compound & space group & system & theory & remark & result \\
\hline
tetragonal ordered Mo$_{0.5}$W$_{1.5}$Ta & P4/mmm & - & optB88-vdW & doubtful: it includes the strain energy of another functional's geometry & formation energy from the elements -0.10 eV per atom \\
hexagonal Zn$_3$Cu$_2$Y & P6/mmm & - & r2SCAN & - & interband ε$_2$ at 0.5 eV 123; interband ε$_2$ at 0.75 eV 47; interband ε$_2$ at 1 eV 22; interband ε$_2$ at 1.25 eV 18; interband ε$_2$ at 1.5 eV 13; interband ε$_2$ at 2 eV 7.3 \\
rhombohedral Cr$_4$MnTe$_8$ & R$\bar{3}$m & - & r2SCAN+rVV10 & - & magnetization M 1.21 Bohr magnetons per atom \\
La2N2Te & C2/c & - & r2SCAN & - & smallest nitrogen–nitrogen separation d$_{min}$ 1.38 Å; shortest La–N distance 2.30 Å; shortest La–Te distance 3.28 Å \\
triclinic NaP$_{15}$ & P$\bar{1}$ & vacant phosphorus site (VP), site 2i at 0.11 0.91 0.35 & r2SCAN+rVV10 with HSE06 band edges & further charges may be stable & (0/1+) CTL above the VBM 1.28 eV; donor ionization energy (0/1+) 0.76 eV; acceptor ionization energy (1−/0) 1.41 eV; (1−/0) CTL below the CBM 0.63 eV \\
Ni2ScGe2 & I4/mmm & - & optB88-vdW & - & average DOS within approximately ±0.2 eV of the Fermi level 0.810 states/eV per atom \\
monoclinic ordered Hf$_{2.5}$Zr$_{0.5}$C$_2$ & C2/m & - & r2SCAN & - & G 99.1 GPa; elastic modulus 251 GPa; Poisson's coefficient ν 0.27; calculated density 11.4 g/cc; bulk modulus under hydrostatic loading 177 GPa; universal anisotropic index 0.71 \\
tetragonal TiYSi & P4/nmm & - & r2SCAN & - & mean atoms-in-molecules (AIM) basin volume for Y 17.3 Å³; mean atoms-in-molecules (AIM) basin volume for Ti 13.8 Å³; mean atoms-in-molecules (AIM) basin volume for Si 31.0 Å³ \\
orthorhombic IrPtSr$_2$N$_2$ & Pmmm & - & r2SCAN & - & σ$_{abs}$/V for a small spherical nanoparticle in water at λ = 400–700 nm 29 μm²/μm³; σ$_{abs}$/V for a small spherical nanoparticle in water at λ = 700–1350 nm 5.1 μm²/μm³ \\
Hf₃TcRu₂ & P4/mmm & - & r2SCAN & - & Fermi-level density of states 0.33 per eV per atom \\
tetragonal Sn$_4$Co (100) & P4/nbm & 9.3 Å film & r2SCAN+rVV10 & doubtful: it includes the strain energy of another functional's geometry & surface energy γ 1.05 J/m2 \\
film of tetragonal ZnGeP$_2$(100) on hexagonal ZnO(11$\bar{2}$0) & - & - & r2SCAN+rVV10 & - & W$_{sep}$ 1.52 J/m2; shortest interfacial contact distance 1.79 Å; interface dipole -0.655 eV \\
tetragonal Pt$_4$Si & P4/nmm & - & r2SCAN & - & computed E$_{gap}$ 0.00 eV \\
hexagonal Al$_9$Co$_2$Mg & P6/mmm & - & r2SCAN & - & wavelength of the reflectance dip 700 nm; dip reflectance 51 % \\
orthorhombic Rh$_3$Ni$_2$Fe$_3$ & Immm & - & r2SCAN & - & net magnetization 1.66 T; spin polarization at E$_F$ -39 % \\
tetragonal Zn$_3$HfIn$_2$ & P4/mmm & - & HSE06 & - & computed E$_{gap}$ 0.00 eV \\
Sn2SiS4 & P21/c & - & r2SCAN+rVV10 & - & square root of the a-axis mean-square displacement of S at 298 K 0.134 Å; √⟨u_b²⟩ of S at 298 K 0.136 Å; rms thermal displacement of S atoms parallel to c at 298 K 0.121 Å \\
hexagonal ZrS$_2$ & P6$_3$mc & lithium interstitial defect (Li$_{\mathrm{i}}$), in the growth that favours it most & r2SCAN+rVV10 with HSE06 band edges & - & E$_{form}$ at the VBM (q = +1) -1.57 eV; E$_{form}$ at the VBM (q = 0) 0.20 eV \\
cubic Cu$_2$Pd$_6$La$_3$ & Im$\bar{3}$m & - & r2SCAN & - & bulk modulus B 91 GPa \\
monoclinic NbCoNaSe$_3$ & P2$_1$/m & - & r2SCAN & - & m$_e$* along b 0.23 mₑ; effective mass of conduction electrons along a direction inclined 21° to the reciprocal lattice vector a* 7.3 mₑ; electron m* at 10° relative to [10$\bar{1}$] 43 mₑ \\
rhombohedral V$_3$CrMg$_2$S$_8$ & R$\bar{3}$m & - & r2SCAN & - & shortest Mg–S distance 2.41 Å; shortest Cr–S distance 2.42 Å; shortest V–S distance 2.45 Å \\
ScZr2Nb & P4/mmm & - & r2SCAN & - & G 28.8 GPa; elastic modulus 77.7 GPa; Poisson's coefficient ν 0.35; calculated density 5.99 g/cc; bulk modulus under hydrostatic loading 84.1 GPa; universal anisotropic index 1.4 \\
orthorhombic YLaAg & Cmcm & on the lattice of MgLaY & r2SCAN & doubtful & directionally averaged bare plasma frequency 2.864 eV; direction-averaged ρλ 17.84 10⁻¹⁶ Ω m² \\
Cu2CdSnTe4 & I-42m & -1.2% biaxial strain in the (110) plane & MACE-MPA-0 (machine-learned potential) & - & E(ε) − E(0) 2.050 meV atom⁻¹; mean in-plane stress σ$_∥$ (positive = tensile) -0.877 GPa \\